DFT results

According to r2SCAN meta-GGA, strontium hexafluoroarsenate in I4̄2d, tetragonal has an ε_inf of 1.76, a refr. index of 1.33, a birefringence Δn of 0.017, a reflectance R (hν < Eg) of 0.020, an electronic polarizability αe of 12.6 Å³ per formula unit and a maximum polar-mode LO frequency ωLO of 765 1/cm.
At the r2SCAN meta-GGA level, Zn₂SiO₅ in Imm2, orthorhombic shows an ε_inf of 2.75, a vibrational part of the static dielectric constant of 2.83, a refr. index of 1.66, a birefringence Δn of 0.077, a reflectance R (hν < Eg) of 0.061 and an electronic polarizability αe of 9.55 Å³ per formula unit.
According to HSE06 hybrid DFT, Nd2NiMnO6 in P21/c has an ε_inf of 5.59, a refr. index of 2.36, a birefringence Δn of 0.032, a reflectance R (hν < Eg) of 0.164 and an electronic polarizability αe of 16.5 Å³ per formula unit.
According to HSE06 hybrid DFT, BTe in R3̄m, rhombohedral has an ε_inf of 8.46, a refr. index of 2.91, a birefringence Δn of 0.837, a reflectance R (hν < Eg) of 0.238 and an electronic polarizability αe of 7.06 Å³ per formula unit.